r2SCAN run on Ag2Mo2O7 (C2/m) finished: unit cell volume = 345.6 Å³, number of formula units Z = 2
PBEsol run on Zn-Al compound Zn3Al (P6_3/mmc) finished: unit cell volume (8 atoms) = 118.3 Å³
PBEsol run on cesium lead zinc oxide Cs2PbZn2O4 (C2/m) finished: unit cell volume = 331.3 Å³, number of atoms in the cell = 18, volume per atom = 18.41 Å³
r2SCAN run on Au2RuO5 (C2/m) finished: unit cell volume = 231.7 Å³, number of formula units Z = 2